We ran DFT-r2SCAN on Y₂Ge [Cmcm] (spin-orbit: if heavy) and found that its minimum over directions of the phonon-limited resistivity ρ at 300 K (r2SCAN, with SOC correction if any) is 48.96 micro-ohm cm, its ρ_max/ρ_min over directions (r2SCAN, SOC-corrected where applicable) is 1.79, its ρ_ph(77 K) from Ziman's formula (r2SCAN, with any SOC correction) is 11.38 micro-ohm cm, its r2SCAN phonon-limited temperature coefficient of resistivity α at 300 K with any correction for spin-orbit coupling is 0.352 % per K, its Drude relaxation time at 300 K (r2SCAN, with any spin-orbit correction) is 28.3 fs and its ħω_p (r²SCAN) is 1.66 eV.
We ran DFT-r2SCAN on Sc₄YN₄ [I4/m] (spin-orbit: if heavy) and found that its minimum over directions of the phonon-limited resistivity ρ at 300 K (r2SCAN, with SOC correction if any) is 27.02 micro-ohm cm, its ρ_max/ρ_min over directions (r2SCAN, SOC-corrected where applicable) is 1.04, its ρ_ph(77 K) from Ziman's formula (r2SCAN, with any SOC correction) is 1.14 micro-ohm cm, its r2SCAN phonon-limited temperature coefficient of resistivity α at 300 K with any correction for spin-orbit coupling is 0.491 % per K, its Drude relaxation time at 300 K (r2SCAN, with any spin-orbit correction) is 21.1 fs and its unscreened plasma frequency (r2SCAN, spin-orbit corrected where applicable) is 2.89 eV.